Compound; Space group; Case; Functional; Remark; E_form [eV/atom]
Al₄RhSrSi₂; P4/mmm, No. 123; -; HSE; -; -0.6
Ti3VNi2; Pmma; -; r²SCAN; -; -0.2
CaGeIn₄S₈; R3m, No. 160; -; r²SCAN; -; -0.9
ZnAuLa₂SiGe; P6̄m2, No. 187; 1/1 SL; PET-MAD-S 1.6 (machine-learned potential); -; -0.9
InPtNiRu; F4̄3m, No. 216; -; WC; doubtful: it includes the strain energy of another functional's geometry; 0.1
Fr₃H₂I; P3̄m1, No. 164; -; r2SCAN+rVV10; -; -0.7
Sc₄SrO₆; Cmcm, No. 63; -; r²SCAN; -; -3.4
IrMnBr₆; P3̄1m, No. 162; -; r2SCAN+U+rVV10; -; -0.6
PdRu₅Si₄; P4/mmm, No. 123; -; WC; doubtful: it includes the strain energy of another functional's geometry; -0.5
NpCuPb₂O₆; C2/m, No. 12; -; r²SCAN; -; -1.9
Ga₂RhSc; Cmcm, No. 63; -; r²SCAN; -; -0.8
Pm2TbIn3Se6; C2/m; -; r2SCAN+rVV10; -; -1.5
BaSr7Fe8O24; Pm-3m; -; r2SCAN+U; -; -2.2
VCeO₄Cl; C2/m, No. 12; -; r2SCAN+U; -; -2.8
LaSr₂NaSe₄; P2/m, No. 10; -; LDA; -; -1.9
HfMoSiC3; P3m1; -; LDA; doubtful: it includes the strain energy of another functional's geometry; 0.1